crystal	symmetry	theory	shortest distance from Fe to its first shell of neighbours [Å]	longest distance from Fe to its first shell of neighbours [Å]
FeNbTi3	C2/m, No. 12	r²SCAN	2.519	2.610